Calculated properties

formula & symmetry & case & theory & remark & result \\
\hline
(110) Cr2FeSe4 surface & C2/m & terminated by Se over Cr & DFT-r2SCAN & - & μ_loc (topmost Cr atoms) 2.97 Bohr magnetons; μ_loc (topmost Fe atoms) 3.37 Bohr magnetons \\
TcMgCeN3 & P2_1/m & - & DFT-r2SCAN & - & effective electron mass at 18° to the [10−1] direction 1.3 mₑ; electron mass parallel to the b-axis 2.2 mₑ; effective electron mass at 4° to the [101] direction 3.5 mₑ \\
Sn4Ni4Ca3 & I-43m & - & DFT-r2SCAN & - & on-site magnetic moment m_Ca 0.03 Bohr magnetons; on-site magnetic moment m_Ni 0.29 Bohr magnetons \\
Bi2Ca2Ra2O & I4/mmm & - & DFT-HSE06 & - & computed E_gap 0.93 eV \\
Pt3Ba2 & - & (110) surface slab, approx. thickness 7 Å, Ni instead of the outermost Pt & DFT-r2SCAN & - & work function 2.76 eV \\
BiITe/PbFI bilayer & - & - & r²SCAN+rVV10 with HSE06 band edges & - & conduction-band edge of the top layer above that of the bottom layer -0.436 eV \\
Zn7NiCa2 & P-4m2 & - & DFT-r2SCAN & - & interband part of Im ε(ω) at a photon energy of 3 eV 4.9; interband part of Im ε(ω) at a photon energy of 5 eV 4.8 \\
KAgO & I4/mmm & Nd on Ag's site & r²SCAN with HSE06 band edges & further charges may be stable & ZPL for capture of a valence-band hole (initial charge state +1) 1.58 eV; relaxation energy for hole capture in charge state +1 0.82 eV; average phonon energy for hole capture in charge state +1 16 meV; lower limit on the Huang–Rhys factor for hole capture by a center of charge +1 50.4; classical barrier ΔE_b for non-radiative hole capture in the +1 charge state 0.18 eV; E_em (radiative h⁺ capture, initial charge +1) 0.76 eV \\